DFT results

Within r2SCAN+U, Rb2BiCo3F12 [C2/m] is found to have a conventional cell volume of 571.3 Å³ and a number of atoms in the cell of 36.
Within PET-OMat-S (machine-learned potential), wurtzite boron nitride is found to have a unit-cell volume of 23.85 Å³ and a number of atoms in the cell of 4.
Within r2SCAN, CaLaAuSn [F-43m, #216] is found to have a unit cell volume of 445.3 Å³ and a number of atoms in the cell of 16.
Y₄NiMn₃O₁₂ [P-1, #2] was studied in r2SCAN+U, where its volume of the conventional unit cell (Z = 1) equals 221.8 Å³ and its volume per atom equals 11.09 Å³.
V6CoCu [P-6m2] was studied in MACE-MPA-0 (machine-learned potential), where its conventional cell volume (Z = 1) equals 102.9 Å³.
Within PBE, Pb₂S₄O₆(SO₄) [C2, #5] is found to have a cell volume V (Z = 2) of 593.0 Å³ and a volume per atom of 17.44 Å³.
Within PET-OMAD-S (machine-learned potential), HfPdSi₂ [Pmc2₁, #26] is found to have a cell volume (8 atoms) of 127.1 Å³.
Within PBEsol, LuSH [P-6m2, #187] is found to have a unit cell volume (Z = 1) of 40.47 Å³.
Within PET-OMAD-S (machine-learned potential), B20 rhodium silicide [P2₁3, #198] is found to have a unit cell volume (8 atoms) of 101.8 Å³ and a volume per atom of 12.72 Å³.
Ti₅WZn₂ [I4/mmm, #139] was studied in rev-vdW-DF2, where its unit-cell volume (Z = 2) equals 252.6 Å³.
Within r2SCAN, Na2ZnH4 [Fd-3m] is found to have a unit cell volume of 670.9 Å³, a number of formula units Z of 8 and a volume per atom of 11.98 Å³.
Mg3ZnO4 [Cm] was studied in MACE-MPA-0 (machine-learned potential), where its volume of the unit cell (32 atoms) equals 364.4 Å³.
Mg₂RuIn₃ [R-3m, #166] was studied in OFR2, where its cell volume (hexagonal axes) equals 371.1 Å³, its number of atoms in the cell equals 18 and its volume per atom equals 20.61 Å³.
zinc-blende cadmium telluride was studied in r2SCAN, where its cell volume equals 282.1 Å³ and its number of formula units Z equals 4.
Ni₂BeP₂ [P-4m2, #115] was studied in r2SCAN, where its volume of the conventional unit cell (5 atoms) equals 60.00 Å³.
Ga5P2As3 [R3m] was studied in SevenNet-l3i5+D3(BJ) (machine-learned potential), where its cell volume V (hexagonal axes) equals 648.8 Å³, its number of atoms in the cell equals 30 and its volume per atom equals 21.63 Å³.
Al₇Sb [P-6m2, #187] was studied in LDA, where its conventional cell volume (8 atoms) equals 141.5 Å³ and its volume per atom equals 17.68 Å³.
Within r2SCAN, Na₃LuF₆ [R3, #146] is found to have a unit cell volume (hexagonal axes) of 423.9 Å³ and a number of formula units Z of 3.
Within LDA, CuYGeS₄ [I-4, #82] is found to have a conventional cell volume of 272.7 Å³ and a number of formula units Z of 2.
CsNa₂As [Fm-3m, #225] was studied in r2SCAN+rVV10, where its volume of the unit cell (Z = 4) equals 448.2 Å³.
Pd₃PtGe₄ [Pm, #6] was studied in r2SCAN, where its unit cell volume (8 atoms) equals 129.7 Å³.
Within r2SCAN0, AlCl3 [C2/m] is found to have a unit cell volume (16 atoms) of 371.4 Å³.
PtTe2 [I4/mmm] was studied in r2SCAN+rVV10, where its unit cell volume equals 315.9 Å³ and its number of formula units Z equals 4.
Within MACE-MPA-0+D3(BJ) (machine-learned potential), BiSbSe₂Te [R3m, #160] is found to have a unit cell volume (hexagonal axes, 15 atoms) of 436.2 Å³ and a volume per atom of 29.08 Å³.
GeSi₅C₆ [P31m, #157] was studied in mBEEF, where its volume of the unit cell (12 atoms) equals 125.8 Å³.
TiWRu₂ [P4/mmm, #123] was studied in PBEsol, where its cell volume V equals 57.25 Å³ and its number of atoms in the cell equals 4.
CoNi3Si8 [Pmmm] was studied in PBEsol, where its unit cell volume (Z = 1) equals 153.6 Å³ and its volume per atom equals 12.80 Å³.
Within HSE06, MnGeF6 [P-1] is found to have a volume of the unit cell (Z = 1) of 111.0 Å³.
Pd₂InAl [P6₃/mmc, #194] was studied in r2SCAN, where its volume of the unit cell equals 134.8 Å³ and its number of formula units Z equals 2.
Within GFN1-xTB (tight binding), CoNi2RuSi8 [P4/mmm] is found to have a cell volume (Z = 1) of 178.6 Å³.
SnSi₄CGe₄ [R3m, #160] was studied in LDA, where its volume of the unit cell (hexagonal axes) equals 594.9 Å³ and its number of formula units Z equals 3.
Within r2SCAN, Fe4Al [I4/m] is found to have a unit cell volume (Z = 2) of 121.7 Å³ and a volume per atom of 12.17 Å³.